Computed values

CuFe₅N₄ (Pmm2) by r2SCAN => unit-cell volume 555.0 Å³, number of formula units Z 5
AcCoO₃ (Pm3̄m) by r2SCAN => conventional cell volume (5 atoms) 61.25 Å³
β-CSi by PET-OMat-S (machine-learned potential) => volume of the conventional unit cell 83.82 Å³, number of formula units Z 4
HfO₄Ti (Pc) by PBEsol => volume of the conventional unit cell (12 atoms) 128.1 Å³
Mn₂N₂Sr (P3̄m1) by r2SCAN => unit cell volume 69.15 Å³, number of atoms in the cell 5
B20 AlPt by r2SCAN => volume of the conventional unit cell (Z = 4) 116.0 Å³
GeSc₂Se₂Te₂ (R3m) by PW91 => volume of the conventional unit cell (hexagonal axes, 21 atoms) 626.7 Å³
MgO₂ (P4₂/mnm) by PET-OMat-S (machine-learned potential) => unit cell volume (6 atoms) 73.12 Å³, volume per atom 12.19 Å³
Al₃Au₄Ba₂In (P4̄m2) by r2SCAN => conventional cell volume 235.9 Å³, number of formula units Z 1, volume per atom 23.59 Å³
3C-GaP by r2SCAN-L => cell volume V (Z = 4) 162.6 Å³, volume per atom 20.33 Å³
Ag₂GaInO₄ (P2/m) by r2SCAN => conventional cell volume (8 atoms) 106.7 Å³
Hg2AsF (R3m) by PET-MAD-S 1.6 (machine-learned potential) => unit cell volume (hexagonal axes, 12 atoms) 300.0 Å³, volume per atom 25.00 Å³